Ag4Sn in I4/m; r2SCAN (remark: metallic, and in good metals electrons carry most of the heat); B/G: 4.05; longitudinal acoustic velocity: 3.52 km s⁻¹; transverse elastic wave velocity vt: 1.52 km s⁻¹; average acoustic velocity: 1.71 km s⁻¹; Debye temperature: 193 K; minimum lattice thermal conductivity κ_min: 0.52 W/m-K
Ta3Cu in Cmmm, under 8 GPa pressure; PBEsol+SOC; V/N: 15.6 Å³ per atom
NaCuZnF6 in P-31c; r2SCAN; valence band edge splitting ΔEv between spin channels: 0.06 eV; opposite-spin CBM relative to the overall CBM: 4.41 eV
tetragonal BaTiO3; PBEsol; lattice parameter a: 3.959 Å; unit-cell edge length c: 4.037 Å; density: 6.119 g cm⁻³; average distance from each atom to its closest neighbor: 2.089 Å; average bond length from Ti to its 6 closest atoms: 1.995 Å [observed: a = 4.01 Å, density 6.06 g/cm³ (tetragonal, single crystal, 299 K)]
alpha-quartz SiO2, Al-F pair (Al_{Si}–F_{O}); HSE06; pair binding energy for EF at the VBM (> 0 is attractive): 0.77 eV; pair binding energy for EF at midgap (> 0 is attractive): 2.18 eV; pair binding energy for EF at the CBM (> 0 is attractive): -0.91 eV
ZnGeSb2 in R3m; r2SCAN; average DOS within approximately ±0.2 eV of the Fermi level: 0.188 states/eV per atom; average electron speed at the Fermi level: 5.033 10⁵ m/s
PuOF in P4/nmm; PBEsol (remark: doubtful: the result may have an error that comes from the set-up or the analysis); maximum local spin moment: 4.298 μB
NaAlH4 in Cmcm; r2SCAN; density: 1.141 g cm⁻³; average distance from each atom to its closest neighbor: 1.725 Å; lattice parameter a: 7.023 Å; length of lattice vector b: 6.401 Å; unit-cell edge length c: 6.992 Å; average bond length from Al to its 4 closest atoms: 1.621 Å [observed: NaAlH4 (tetragonal, I41/a): density 1.28 g/cm³]
zinc oxide (11-20) [P63mc] with a copper diselenide (010) [Pnnm] overlayer; r2SCAN+rVV10 (remark: this method failed a lab check: work of separation); interface separation energy: 0.537 J/m2
Ruddlesden-Popper Sr2TiO4 in I4/mmm, interstitial O; r2SCAN with HSE06 band edges; (1+/0) thermodynamic transition level above the valence band edge: 0.94 eV; (1+/0) thermodynamic transition level below the conduction band edge: 2.58 eV; (0/2-) thermodynamic transition level above the valence band edge: 2.45 eV; (0/2-) thermodynamic transition level below the conduction band edge: 1.07 eV
amorphous germanium-tellurium-selenium (24 at.% Ge, 11 at.% Te and 65 at.% Se); r2SCAN+rVV10 (remark: a learned potential made the glass); density: 4.344 g cm⁻³; Young modulus: 13.899 GPa; CN_avg: 2.510; bond length (mean): 2.416 Å; energy of formation ΔEf: -0.129 eV per atom
Hf2Ti3Ga4 in P21/c; PBEsol+DMFT at 600 K with a fixed double counting; percentage of magnetic-ion-derived states at the poorer edge of the DMFT gap Eg, reported as 0 if Eg is zero or set by a wide band: 0.00 %
Cu2MnSnTe4 in I-42m; r2SCAN+rVV10; V/N: 28.9 Å³ per atom
Ta2Co3Ni3 in Pmmm; r2SCAN with spin–orbit coupling; spin magnetization μ₀M: 0.09 T
ScSbS3 in Pnma; r2SCANh; calculated energy band gap: 1.97 eV
Ba2MgPt in R3m; r2SCAN+rVV10; zz component of the Mg electric-field-gradient tensor in its principal axis system: 2.40 ×10²¹ V/m²; EFG asymmetry parameter η at the Mg site: 0.00; magnitude of the Mg quadrupole coupling constant: 11.6 MHz; highest pure quadrupole resonance frequency of magnesium: 3.47 MHz
Sr2ZnN2 in I4/mmm, antisite Sr on the Zn sublattice (Sr_{Zn}), at the allowed chemical potentials that minimize its formation energy; r2SCAN with HSE06 band edges; ΔHf (EF = E_VBM + Eg/2): 2.29 eV
CuGaOS in P21/c; HSE06 with spin–orbit coupling; intrinsic conductivity per unit relaxation time (σ/τ) at T = 900 K: 0.0028 ×10¹⁸ per Ω m s
BaTe2F10 in C2/c, (100) surface, ending in F over F and Te, from the bulk band edges; r2SCAN+rVV10; surface IP: 7.70 eV
NiCu3Ag2 in P-3m1; EAM (force field) (remark: without LO-TO splitting); highest phonon wavenumber at q = 0 (without LO–TO splitting): 260 cm⁻¹
Ni2MnAl in Fm-3m; r2SCAN; average net Bader charge per Ni atom: -1.17 e; average net Bader charge per Mn atom: 0.58 e; average net Bader charge per Al atom: 1.76 e
K2AgMgBr5 in Cmc21; r2SCAN+rVV10; average Bader volume of K: 21.0 Å^3; average Bader volume of Ag: 22.0 Å^3; average Bader volume of Mg: 6.2 Å^3; average Bader volume of Br: 38.2 Å^3
FrMn2O4 in P-1; HSE06; calculated smallest direct band-gap energy Eg,dir: 1.88 eV; calculated E_gap with SO coupling: 1.67 eV
substitutional S impurity (Ge or Si site) at the Si0.5Ge0.5-on-Si(111) interface, areal density 1.95 × 10¹⁴ cm⁻²; r2SCAN (remark: the alloy is an ordered stand-in); ΔE (substituting for Ge in bulk Si0.5Ge0.5, relative to the main interface site): 0.18 eV
CuAu-ordered Ga0.5Al0.5As in P-4m2, (100) surface; r2SCAN; surface formation energy: 0.79 J/m2
Na3Am2(BO3)3 in Amm2; r2SCAN; V/N: 11.9 Å³ per atom
CaRu2GeC in Cmcm; r2SCAN; average interband dielectric loss factor ε″ over the 800–2500 nm band: 32
Cr2MnPt9 in P4/mmm; r2SCAN; Cr–Pt nearest-neighbor distance: 2.75 Å; minimum Pt–Pt interatomic distance: 2.75 Å; Mn–Pt nearest-neighbor distance: 2.76 Å
HfTiN in C2/m; r2SCAN; g(EF): 0.77 per eV per atom
Sr5Ga in P4/mmm; r2SCAN; total magnetic moment per atom: 0.00 μ_B/atom
Ba2SrV2O8 in R3m; r2SCAN; B0: 82 GPa
Na3SbO3 in I-43m, antisite Sb on the Na sublattice (Sb_{Na}); r2SCAN with HSE06 band edges; (2+/1+) thermodynamic transition level above the valence band edge: 1.13 eV; (2+/1+) thermodynamic transition level below the conduction band edge: 2.96 eV; (1+/0) thermodynamic transition level above the valence band edge: 2.05 eV; (1+/0) thermodynamic transition level below the conduction band edge: 2.04 eV; (0/1-) thermodynamic transition level above the valence band edge: 3.14 eV; (0/1-) thermodynamic transition level below the conduction band edge: 0.95 eV